monoclinic scandium platinum germanide Sc₁₆Pt₇Ge₈ in Pm, #6
functional: r²SCAN
energy above the convex hull of competing phases: 41 meV per atom

rhombohedral lithium calcium tin telluride Li₂CaSn₂Te₄ in R3̄m, #166
functional: r²SCAN
remark: with spin-orbit coupling
energy above the convex hull of competing phases: 52 meV per atom